Crystal & Space group & System & Theory & Remark & Result \\
\hline
Hf6C5O & C2/m, #12 & - & r2SCAN meta-GGA & - & ρ 12.81 g cm⁻³; energy above the lowest-energy combination of other phases -4 meV atom⁻¹; cohesive energy 8.01 eV per atom; density of states at the Fermi energy 0.18 per eV per atom \\
Ca2InS4 & P-1, #2 & - & r2SCAN meta-GGA & - & elastic stiffness C44 21.6 GPa; elastic stiffness C55 26.0 GPa; elastic stiffness C66 26.0 GPa; elastic stiffness C14 0.5 GPa; elastic stiffness C15 -0.5 GPa; elastic stiffness C16 0.4 GPa \\
La3BiO6 & Cmc21, #36 & - & r2SCAN meta-GGA & - & average volume per atom 17.2 Å³/atom \\
SrTlAlSe4 & P4/nbm & - & MACE-MPA-0 (machine-learned potential) & - & bulk modulus B0 28 GPa \\
MgZnTe2 & P-4m2 & - & HSE06 with spin-orbit coupling where it matters, averaged at 300 K, over all directions & - & HSE06 mean hole effective mass mh* 0.67 mₑ \\
RbBiS2 & R-3m & - & r2SCAN+rVV10 & - & conduction-band effective mass 0.28 mₑ \\
ZnSiN2 & R3m & - & r2SCAN meta-GGA & - & lattice parameter a 3.056 Å; c-axis length 15.56 Å; ρ 4.811 g cm⁻³; avg. NN distance rNN 1.775 Å; shortest bond length from N to its first coordination sphere 1.644 Å; longest N bond length in the first coordination shell 2.109 Å \\
AgCuSi & P-6m2 & - & DFT (PBEsol) & - & lowest zone-center optical phonon frequency (negative if imaginary) 73.22 cm^-1 \\
RbCoMnSe3 & P21/m, #11 & - & r2SCAN meta-GGA & - & average volume per atom 26.8 Å³/atom \\
Cu2CoSiS4 & I-42m & (001) surface, ending in half a plane of Cu over 2 S & r2SCAN meta-GGA & - & site-projected magnetic moment of the outermost Co atoms 2.30 Bohr magnetons \\
GeSe2 & Ibam, #72 & - & r2SCAN+SOC & The undoped crystal's own electrons and holes change the coefficient by 10 μV/K or more up to 10¹⁸ per cm³ at 900 K, and the second set's often at heavier doping and lower temperature too. Those values hang on the gap, and on giving electrons and holes the same relaxation time. r2SCAN usually makes a gap too narrow. HSE06 gives these bands a gap of 1.71 eV & undoped thermopower S at 600 K with relaxation time inversely proportional to the DOS -917 uV/K; undoped thermopower S at 900 K with relaxation time inversely proportional to the DOS -642 uV/K \\
B2 TiRu & Pm-3m & - & r2SCAN meta-GGA & - & imaginary dielectric function ε2 (interband only) at 3 eV 27; imaginary dielectric function ε2 (interband only) at 5 eV 14 \\
In0.5625Al0.4375As0.6875P0.3125/InxGa1−xP (x = 0.9375) interface, (001) orientation, at the in-plane lattice constant of InP & - & - & HSE06+SOC & - & conduction band step from In0.5625Al0.4375As0.6875P0.3125 to In0.9375Ga0.0625P -0.265 eV; valence band step from In0.9375Ga0.0625P to In0.5625Al0.4375As0.6875P0.3125 0.121 eV; theoretical Eg(In0.5625Al0.4375As0.6875P0.3125) 1.509 eV; theoretical Eg(In0.9375Ga0.0625P) 1.365 eV \\
Cd2ZnSe2S & Cmc21, #36 & - & r2SCAN+rVV10 & - & ρ 5.31 g cm⁻³; energy above the lowest-energy combination of other phases 22 meV atom⁻¹; cohesive energy 2.91 eV per atom \\
SrSnSi3O9 & P-6c2, #188 & - & r2SCAN meta-GGA & - & phonon free energy at 50 K 89 meV atom⁻¹; phonon free energy at 100 K 88 meV atom⁻¹; phonon free energy at 200 K 80 meV atom⁻¹; phonon free energy at 298 K 66 meV atom⁻¹; phonon free energy at 600 K -8 meV atom⁻¹; phonon free energy at 1000 K -158 meV atom⁻¹ \\
Sr5Cr3O12F & P63, #173 & - & r2SCAN+U & - & conduction-band effective mass 13.00 mₑ \\
AgPd2Te3 & P-3m1, #164 & - & r2SCAN meta-GGA & - & absorption cross section per unit volume of a small sphere in water from 400 to 700 nm 17 μm²/μm³; absorption cross section per unit volume of a small sphere in water from 700 to 1350 nm 3.3 μm²/μm³ \\
TaNbW6 & P4/mmm & +3% biaxial strain in the (001) plane, other dimensions held & DFT-LDA & doubtful: the k-mesh, or the interpolation on it, may be too coarse & near-Fermi-level density of states (DOS, window half-width ≈ 0.2 eV) 0.396 states/eV per atom \\
Sr2ZnHfS5 & Cmc21, #36 & - & HSE06+SOC & - & 900 K intrinsic carrier concentration 6.7e+14 cm⁻³ \\
PtBr3I & C2/m, #12 & - & HSE06+D3(BJ) & - & formation enthalpy -0.52 eV per atom \\
Ba2CuTeO6 & P-1 & - & r2SCAN and HSE06 & - & highest longitudinal-optic (LO) polar mode frequency 720 cm^-1 \\
Ni2AuIn & Pm-3m, #221 & - & LAK & doubtful: it includes the strain energy of another functional's geometry & energy per atom referenced to the Fm-3m atomic arrangement 29.39 meV atom⁻¹ \\
A-site-ordered perovskite CaCu3Cr4O12 & - & - & r2SCAN+U & - & shear modulus of elasticity 117 GPa; Young's modulus 299 GPa; Poisson's ratio (μ) 0.28; ρ 5.52 g cm⁻³; bulk modulus (K) 224 GPa; Ranganathan–Ostoja-Starzewski anisotropy index 0.02 \\
MnAuGa & Immm & - & r2SCAN meta-GGA & - & orbital-resolved DOS at EF for Mn 3d (eV⁻¹ per Mn atom) 0.28; orbital-resolved DOS at EF for Au 5d (eV⁻¹ per Au atom) 0.056; orbital-resolved DOS at EF for Ga 4s (eV⁻¹ per Ga atom) 0.049; orbital-resolved DOS at EF for Ga 4p (eV⁻¹ per Ga atom) 0.22 \\
ZnGaAlSe4 & I-4, #82 & - & HSE06 hybrid DFT & - & theoretical lowest direct bandgap 2.52 eV; theoretical band gap including spin-orbit coupling 2.39 eV; theoretical Eg^dir (with SOC) 2.39 eV \\
cubic Na2S & - & P replacing S (P(S)), in the growth that favours it most & r2SCAN with HSE06 band edges & - & E_f(q = +2, EF = E_VBM) 0.00 eV; E_f(q = +1, EF = E_VBM) 0.24 eV; E_f(q = 0, EF = E_VBM) 1.05 eV; E_f(q = -1, EF = E_VBM) 3.26 eV \\
Ba3In2P4 & C2/c & O on P's site, site 8f at 0.16 0.09 0.57, in the growth that favours it most & r2SCAN+rVV10 with HSE06 band edges & - & E_f(q = +1, EF = E_VBM) 1.02 eV; E_f(q = -1, EF = E_VBM) 3.13 eV \\
CuFeS4 & P2/m, #10 & - & r2SCAN meta-GGA & - & orbital-resolved DOS at EF for Cu 3d (eV⁻¹ per Cu atom) 0.47; orbital-resolved DOS at EF for Fe 3d (eV⁻¹ per Fe atom) 0.71; orbital-resolved DOS at EF for S 3p (eV⁻¹ per S atom) 0.24 \\
Ba4ZrO6 & R-3c, #167 & (10-11) surface, O termination above Zr and, on the other side, O termination above Ba & r2SCAN meta-GGA & - & average surface energy of the two slab faces 0.86 J/m2; energy of occupied surface states above the valence band maximum 0.40 eV; unoccupied surface-state depth (Ec − Ess) 1.05 eV; isotropic part of the mean tensile surface stress -0.7 N/m \\
LaY2Fe2Ni7 & C2 & - & DFT (PBEsol) & doubtful: the average over energy may be far from the value at the Fermi level itself, and can even change the other way & near-Fermi-level density of states (DOS, window half-width ≈ 0.4 eV) 0.930 states/eV per atom \\
Eu2Ge2Se5 & P21/c, #14 & - & r2SCAN+rVV10 & - & electron occupation of the 5d subshell per europium atom 1.3; electron occupation of the 4f subshell per europium atom 6.9; centroid of the occupied Eu 4f PDOS (E_VBM = 0) -0.10 eV; electron occupation of the 4s subshell per germanium atom 1.3; centroid of the occupied Ge 4s PDOS (E_VBM = 0) -10.30 eV; electron occupation of the 4p subshell per germanium atom 2.3 \\
Dy5Ho3N8 & R-3m, #166 & - & r2SCAN meta-GGA & - & average volume per atom 14.5 Å³/atom \\